First-principles data

According to HSE06 hybrid DFT, HfBaCl6 [R-3, #148] has a calculated band gap of 5.50 eV.

At the PBE+D3 level, Al2PSb [P-4m2, #115] (under 2 GPa) shows a hole mass (harmonic mean over directions) of 0.246 m_e.

According to EAM (force field), AlCuPt2 [P4/mmm, #123] (+1.2% axial strain in the [001] direction) (remark: doubtful: it relaxed to a cell whose proportions differ from the given one's by over 8%) has a lowest optical phonon at the zone centre (negative if imaginary) of 100.4 cm⁻¹.

At the SCAN level, RhNaRb2F6 [Fm-3m, #225] shows a calculated band gap of 2.66 eV.

According to PET-OMAD-S (machine-learned potential), half-Heusler NiYSb (+1.2% (001) biaxial strain) has an energy relative to the unstrained cell of 3.963 meV/atom and a mean in-plane stress, positive in tension of 2.511 GPa.

At the HSE06 hybrid DFT level, Zn2Mg2KP3 [R-3m, #166] shows a calculated least direct gap of 0.94 eV.

At the G0W0 with spin-orbit coupling level, caesium zirconate (Cs2ZrO3) [Cmcm, #63] shows a calculated band gap of 6.09 eV.

According to r2SCAN, for the best-conducting or the mean polarisation, Ga4Zn4Au [I4/mmm, #139] has an energy of the lowest plasmon for the best-conducting or the mean polarisation of 13.99 eV.

At the r2SCAN meta-GGA level, VMoC2 [R-3m, #166] shows a volume of 9.7 Å³ per atom.

At the r2SCAN+rVV10 level, Be2Tl3F7 [R3m, #160] (spin-restricted) shows a density of 6.57 g/cm³ and a cohesive energy of 4.49 eV/atom.

At the BLYP level, rock-salt ZrC [Fm-3m] (+1.5% biaxial strain in the (001) plane) shows a resistivity times mean free path, ρλ (along c) of 35.19 10⁻¹⁶ Ω m², an energy relative to the unstrained cell of 8.158 meV/atom and a mean in-plane stress, positive in tension of 6.330 GPa.

At the r2SCAN meta-GGA level, ScCaO2 [R-3m, #166] (wavelength: 633, thickness: 10) shows a least plasma energy over polarisations of 4.55 eV, a width of the clear window above the lowest plasmon of 3.07 eV, a reflectance at 633 nm of 81 %, a plasmonic quality −ε1/ε2 at 633 nm of 3.13, a lightness L* of 89 and a redness a* of -7.

According to GGA-PBE, vanadium substituting for Ti in TiHf2C3 [P2/m, #10] (1 in every 4 substituted) has a density of states within about 0.4 eV of the Fermi level of 0.198 states/eV per atom.

According to PET-OMAD-S (machine-learned potential), A15 PtTi3 has a bulk modulus of 151 GPa.

At the PET-OMat-S (machine-learned potential) level, AlSc3Ge [Pm-3m, #221] shows a shear modulus (Hill average) of 38.15 GPa, a Young's modulus (Hill average) of 94.42 GPa, an elastic constant C11 of 165.8 GPa, an elastic constant C12 of 7.00 GPa, an elastic constant C44 of 22.23 GPa and a Poisson's ratio (Hill average) of 0.237.

According to r2SCAN meta-GGA, CuKO [Pnma, #62] has a mean electron effective mass of 1.49 electron masses.

According to PBEsol+DMFT at 600 K with a fixed double counting, paramagnetic, Ni2FeCr [P42/mmc, #131] (double counting: fixed, kelvin: 600) has a paramagnet's gap by DMFT of 0.0 eV, a mass enhancement by DMFT of 2.9, an electronic heat capacity coefficient γ by DMFT, per formula unit of 43.8 mJ/(mol K²), a lasting local moment by DMFT of 1.7 μB and an instantaneous local moment by DMFT of 2.66 μB.

At the r2SCAN meta-GGA level, PbP [R3m] shows a formation energy of -0.03 eV per atom.

According to r2SCAN meta-GGA, the (10-1) face of Rh2Al2ZnO7 [P-1, #2] has a surface ionization energy of 6.04 eV.

According to r2SCAN meta-GGA, beta-PbO [Pbcm] has a net magnetic moment of 0.00 μB per atom.

According to PET-MAD-S 1.6+D3(BJ) (machine-learned potential), SnHf2O6 [P-3m1, #164] (under 7.5 GPa) has a lowest optical phonon at the zone centre (negative if imaginary) of 91.71 cm⁻¹.

At the r2SCAN+rVV10 level, thallium tetrafluoroaluminate (TlAlF4) [P4/mmm, #123] shows a calculated least direct gap of 4.79 eV.

At the HSE06 hybrid DFT level, ZnS2O4 [C2/c, #15] shows a calculated least direct gap of 2.86 eV.

According to HSE06+D3, RbSbO2 [P21/m] has a net magnetic moment of 0.00 μB per atom.

According to r2SCAN meta-GGA, HfZr2C3 [P-3m1, #164] (remark: doubtful) has a Drude plasma energy (in the basal plane) of 3.388 eV.

According to PBEsol+DMFT at 600 K, paramagnetic, Mn2Rb3Br7 [I4/mmm, #139] has a largest instantaneous local moment along one axis by DMFT of 4.87 μB, a paramagnet's largest lasting local moment along one axis by DMFT of 4.9 μB and a gap of the paramagnet by DMFT of 3.5 eV.

At the PBEsol+DMFT at 600 K with a fixed double counting level, Li5Co3O8 [R-3m] (double counting: fixed, kelvin: 600) shows a magnetic ions' share of the states at the poorer edge of the gap by DMFT, taken as 0 if there is no gap or a wide band sets it of 0.0 %.

According to PET-OMAD-S (machine-learned potential), Pb3Ca [Pm-3m, #221] has a formation energy of -0.37 eV per atom.

At the r2SCAN meta-GGA level, CoThY3C3 [Imm2, #44] shows a net magnetic moment of 0.00 μB per atom.

According to r2SCAN meta-GGA, TiAgAl2 [P-6m2] has a lowest optical phonon at the zone centre (negative if imaginary) of 93.63 cm⁻¹, a resistivity from phonons at 300 K (in the basal plane) of 18.23 μΩ cm, a resistivity from phonons at 300 K (along c) of 62.34 μΩ cm and an electrons' mean free path at 300 K of 8.213 nm.

According to GGA-PBEsol, defect chalcopyrite mercury gallium telluride has a bulk modulus of 31 GPa.

According to r2SCANh, LaPbO2Cl [I4mm, #107] has a formation energy of -2.59 eV per atom.